DFT results

| Crystal | Space group | Method | Result |
|---|---|---|---|
| Cs2PdAs2 | Cmcm | r2SCAN+rVV10 | unit cell volume (Z = 4) 663.0 Å³ |
| Au14BeNi43Si | P3 | r2SCAN | unit cell volume 725.7 Å³; number of formula units Z 1 |
| MoSeTe | P3m1 | PBE+D3(BJ) | unit cell volume (12 atoms) 262.3 Å³; volume per atom 21.85 Å³ |
| AlF4Na | Cmcm | PBEsol | unit cell volume (24 atoms) 287.8 Å³ |
| O9P2Pb2V | P2_1/c | r2SCAN+U | unit cell volume (56 atoms) 771.7 Å³ |
| LaScP2O2N4 | C2/c | HSE06 | unit cell volume 474.4 Å³; number of atoms in the cell 40; volume per atom 11.86 Å³ |
| AlN4Sc2Y | P2/m | PET-OMAD-S (machine-learned potential) | unit cell volume 90.93 Å³; number of formula units Z 1 |
| C4HfSc5 | C2/m | r2SCAN | unit cell volume 310.8 Å³; number of atoms in the cell 20; volume per atom 15.54 Å³ |